First-principles data

r²SCAN+SOC gives hole transport in Ba2TiOF6 [Cc, #9] a thermopower S with 1e+18 carriers/cm³ at 600 K of 736 μV K⁻¹, a thermopower S with 1e+19 carriers/cm³ at 600 K of 538 μV K⁻¹, a thermopower S with 1e+20 carriers/cm³ at 600 K of 339 μV K⁻¹ and a thermopower S with 1e+21 carriers/cm³ at 600 K of 137 μV K⁻¹.

HSE06+SOC gives CB electrons in BGO (Bi4Ge3O12) a thermopower S with 1e+18 carriers/cm³ at 600 K of -727 μV K⁻¹, a thermopower S with 1e+19 carriers/cm³ at 600 K of -529 μV K⁻¹, a thermopower S with 1e+20 carriers/cm³ at 600 K of -330 μV K⁻¹ and a thermopower S with 1e+21 carriers/cm³ at 600 K of -131 μV K⁻¹.

HSE06+SOC gives CB electrons in Ga2Te2S [Imm2, #44] a thermopower S with 1e+18 carriers/cm³ at 600 K of -562 μV K⁻¹, a thermopower S with 1e+19 carriers/cm³ at 600 K of -367 μV K⁻¹, a thermopower S with 1e+20 carriers/cm³ at 600 K of -197 μV K⁻¹ and a thermopower S with 1e+21 carriers/cm³ at 600 K of -94 μV K⁻¹.

r²SCAN+SOC gives CB electrons in LaGaO3 [Imma, #74] a thermopower S with 1e+18 carriers/cm³ at 600 K of -478 μV K⁻¹, a thermopower S with 1e+19 carriers/cm³ at 600 K of -283 μV K⁻¹ and a thermopower S with 1e+20 carriers/cm³ at 600 K of -113 μV K⁻¹.

HSE06+SOC gives CB electrons in Ba2Ca2As2O [I4/mmm, #139] a thermopower S with 1e+18 carriers/cm³ at 600 K of -445 μV K⁻¹, a thermopower S with 1e+19 carriers/cm³ at 600 K of -252 μV K⁻¹ and a thermopower S with 1e+20 carriers/cm³ at 600 K of -98 μV K⁻¹.

r²SCAN+SOC predicts that CB electrons in Sr2Sb2O2S3 [C2/m, #12] has a thermopower S with 1e+18 carriers/cm³ at 600 K of -598 μV K⁻¹, a thermopower S with 1e+19 carriers/cm³ at 600 K of -401 μV K⁻¹, a thermopower S with 1e+20 carriers/cm³ at 600 K of -216 μV K⁻¹ and a thermopower S with 1e+21 carriers/cm³ at 600 K of -68 μV K⁻¹.

HSE06+SOC gives electrons in BeBr2 [Ibam] a thermopower S with 1e+18 carriers/cm³ at 600 K of -548 μV K⁻¹, a thermopower S with 1e+19 carriers/cm³ at 600 K of -352 μV K⁻¹, a thermopower S with 1e+20 carriers/cm³ at 600 K of -178 μV K⁻¹ and a thermopower S with 1e+21 carriers/cm³ at 600 K of -82 μV K⁻¹.

r²SCAN+SOC gives hole transport in monoclinic SrNb2O6 (remark: The holes are so heavy that they may hop rather than move in bands, which the calculation assumes) a thermopower S with 1e+18 carriers/cm³ at 600 K of 825 μV K⁻¹, a thermopower S with 1e+19 carriers/cm³ at 600 K of 627 μV K⁻¹, a thermopower S with 1e+20 carriers/cm³ at 600 K of 428 μV K⁻¹ and a thermopower S with 1e+21 carriers/cm³ at 600 K of 229 μV K⁻¹.